{"compound": "monoclinic Rb2Zn2OS2", "space_group": "C2/m", "method": "DFT (r2SCAN)", "cell volume [Å³]": 308.3, "number of formula units Z": 2}
{"compound": "orthorhombic Cs2Li3GaO4", "space_group": "Ibam", "method": "DFT (r2SCAN)", "unit cell volume [Å³]": 594.8, "number of atoms in the cell": 40}
{"compound": "NaAgO2", "space_group": "C2/m", "method": "r2SCAN+rVV10", "unit cell volume [Å³]": 100.9, "number of formula units Z": 2}
{"compound": "rhombohedral Li3Mg4Hf9Cd2", "space_group": "R3", "method": "DFT (r2SCAN)", "unit cell volume (hexagonal axes) [Å³]": 1138, "number of atoms in the cell": 54}